* SrPdIn (Pnma), (001) surface, 12.7 Å film: vdW-DF3-opt2 (remark: doubtful: it includes the strain energy of another functional's geometry) surface energy per unit area 0.96 J m-2
* SeSnZn (P3m1, trigonal), at the lattice parameters of HgSnSe: DFT (r2SCAN) electronic DOS in a window of about ±0.2 eV centered on the Fermi energy 0.203 states/eV per atom
* Sc5Se5S2 (C2/m): DFT (r2SCAN) Sc 3d orbital occupancy per atom 1.7, Se 4p orbital occupancy per atom 4.8, occupied Se 4p band centre relative to EF -4.21 eV, S 3p orbital occupancy per atom 4.8, occupied S 3p band centre relative to EF -4.26 eV
* Co2HfZn (P4/mmm, tetragonal): DFT (r2SCAN) ⟨ε2^inter⟩ (800–2500 nm) 42
* C3H3O3N3 (C2/c, monoclinic): r2SCAN+rVV10 shifted to the HSE06 gap n (λ = 589 nm, E at 40° to a) 1.41, refractive index n along [010] at λ = 589 nm 1.80, RI at 589 nm (39° from the c axis) 1.82
* Ni2HfZrS6 (P3m1): r2SCAN+rVV10 energy relative to the most stable decomposition products 83 meV/atom, cohesive energy 5.29 eV atom⁻¹, DOS at the Fermi level 0.30 per eV per atom
* wurtzite GaSb (P63mc), Sn on Sb's site: r2SCAN+rVV10 with HSE06 band edges acceptor level (-1/0) above Ev 0.02 eV, acceptor level (-1/0) below Ec 0.72 eV
* NpO6Sr2U (P21/c, monoclinic): r2SCAN+U shifted to the HSE06 gap computed onset–gap separation (E_onset − E_gap) 0.22 eV, absorption threshold for vertical transitions at α = 10 μm⁻¹ 2.85 eV, α_direct at λ = 589 nm 0.00 per μm, limiting efficiency of a 0.5-micrometre-thick solar cell based on the direct absorption spectrum 13.4 %